Task: estimate the r2SCAN + SOC result for Ag2In2Te3Se (C2).
Answer: ΔSO 0.54 eV, spin splitting ΔEVB 6 meV, valence-band linear Rashba/Dresselhaus spin-splitting coefficient 0.52 eV Å, conduction-band spin splitting 7 meV and conduction-band spin-splitting constant α 0.69 eV Å

Task: estimate the optB88-vdW result for monoclinic Pt₂Co₂GeSi₃ (Pm, #6).
Answer: volume per atom 14.1 Å³/atom

Q: What does r²SCAN give for orthorhombic Mg-Rh-Ir compound MgRh₂Ir (Imm2, #44)?
A: The ρλ along the worst axis is 19.7 ×10⁻¹⁶ Ω m².

Task: estimate the HISS+SOC result for rhombohedral Bi₄TeSeS (R3̄m, #166) (2:2 superlattice).
Answer: calculated band gap Eg 0.00 eV

Task: estimate the r²SCAN result for tetragonal Pt-Cu-Ga compound Pt₄Cu₃Ga (I4/mmm, #139).
Answer: electric field gradient (EFG) Vzz at gallium nuclei -2.31 ×10²¹ V/m², η of the EFG at Ga 0.00, magnitude of CQ(Ga) 9.57 MHz and Ga NQR frequency ν_NQR (highest line) 4.78 MHz

Task: estimate the GGA-PBEsol result for rhombohedral Ni-Pt compound NiPt (R3̄m, #166).
Answer: softest optical mode frequency at q = 0 (negative if unstable) 134.8 cm-1

Task: estimate the HSE result for tetragonal ordered Ge₀.₂₅Si₀.₇₅ (P4̄m2, #115).
Answer: calculated min. direct gap 1.19 eV

Task: estimate the r²SCAN result for TaNbB3 (Amm2) (+0.5% uniaxial strain along [010]).
Answer: mean density of states in a window of roughly ±0.2 eV centred on EF 0.252 states/eV per atom, strain-induced change in total energy 0.306 meV atom⁻¹ and uniaxial tensile stress (negative in compression) 2.022 GPa

Task: estimate the r²SCAN result for cubic Fe-Rh compound FeRh₇ (Fm3̄m, #225).
Answer: max. atomic-sphere spin moment ms 3.47 μB

Q: What does r²SCAN give for TmBi2O4Br (P4/mmm) (at 600 K)?
A: The lattice heat conductivity is 3.1 W/m-K, the lattice thermal conductivity without isotope scattering is 3.1 W/m-K, the lattice thermal conductivity of a polycrystal with 100 nm grains is 2.6 W/m-K, the phonon thermal diffusivity Dph is 1.3 mm²/s, the CV per unit volume is 2.32 MJ/(m³ K) and the heat-capacity-weighted anharmonic linewidth (% of frequency) is 6.7.

Task: estimate the r²SCAN result for WMo2N6 (P-62m).
Answer: bulk modulus K 357 GPa

Task: estimate the r²SCAN result for tetragonal Ti-Ta-Rh compound Ti₅TaRh₄ (P4/mmm, #123) (remark: elastically unstable).
Answer: elastic tensor component C11 200 GPa, elastic tensor component C12 240 GPa, elastic tensor component C13 146 GPa, elastic tensor component C33 269 GPa, elastic tensor component C44 66.4 GPa and elastic tensor component C66 68.4 GPa

Task: estimate the r2SCAN + SOC result for hole-type charge carriers in tetragonal Zr₂TiNi₄Sb₄ (zirconium titanium nickel antimonide) (I4̄2m, #121) (remark: The undoped crystal's own electrons and holes change the coefficient by 10 μV/K or more up to 10¹⁸ per cm³ at 600 K and up to 10¹⁹ at 900 K, and the second set's often at heavier doping and lower temperature too. Those values, of which some even have their sign reversed, hang on the gap, and on giving electrons and holes the same relaxation time. HSE06 gives these bands a gap of 0.69 eV).
Answer: (S²σ/τ)_max at T = 300 K subject to abs(S) ≥ 100 μV/K 9.2 ×10¹⁰ W/(m K² s)

Q: What does r2SCAN on a learned potential's paths give for interstitial copper (Cuᵢ) diffusion in stannite Cu₂HgGeS₄ (ion charge: 1, path: the easiest)?
A: The diffusion barrier is 0.38 eV.

Task: estimate the r²SCAN result for Ba4Sn2SeS7 (P1).
Answer: lattice parameter along the a axis 7.166 Å, unit-cell parameter b 7.196 Å, c 8.821 Å, mass per unit volume 4.199 g/cm^3, mean NN distance 2.623 Å and average distance from Sn to its 4 nearest neighbors 2.408 Å

Q: What does r²SCAN give for the (130) surface plane of orthorhombic LiWSbO₆ (Pbcn, #60) (top layer half a layer of O, then half a layer of O and O)?
A: The ESS − EV (filled surface states) is 0.22 eV, the unoccupied surface-state position below the conduction band edge is 0.17 eV and the isotropic surface stress f (tensile positive) is -0.1 N/m.

Q: What does r²SCAN give for clinopyroxene zinc metasilicate (at 600 kelvin)?
A: The Λ_median of heat-carrying phonons is 1.4 nm, the median group speed of heat-conducting phonon modes is 2.9 km s⁻¹ and the τ_median of heat-conducting phonons is 0.60 ps.

Q: What does GAM give for triclinic In₅SnSb₃Te (P1, #1) (-3.6% axial strain in the [010] direction)?
A: The softest optical mode frequency at q = 0 (negative if unstable) is 43.53 cm-1.

Task: estimate the r²SCAN result for tetragonal Y-Ti-Sn compound YTiSn (P4/nmm, #129).
Answer: imaginary part of the dielectric constant due to interband transitions at 3 eV 9.2 and imaginary part of the dielectric constant due to interband transitions at 5 eV 7.4

Q: What does HSE give for Ac2CuO4 (I4/mmm)?
A: The calculated band gap Eg is 3.18 eV.

Q: What does HSE give for orthorhombic Sr₂SnSb₂ (strontium tin antimonide) (Immm, #71)?
A: The mean density of states in a window of roughly ±0.2 eV centred on EF is 0.278 states/eV per atom.

Q: What does r2SCAN+rVV10 give for a trigonal La₂O₂S(011̄1)/monoclinic ZnAs₂(100) junction?
A: The W_sep is 0.57 J/m², the shortest film–substrate distance is 2.03 Å and the potential step due to the interface dipole is -1.09 eV.

Task: estimate the r²SCAN result for Eu3NbO6 (P21/c).
Answer: electric field gradient (EFG) Vzz at niobium nuclei -2.77 ×10²¹ V/m², η of the EFG at Nb 0.71, magnitude of CQ(Nb) 21.4 MHz and Nb NQR frequency ν_NQR (highest line) 3.42 MHz

Task: estimate the DFT-LDA result for CaCdZn2Te4 (R3m).
Answer: hole effective mass (harmonic mean over directions) 0.361 m₀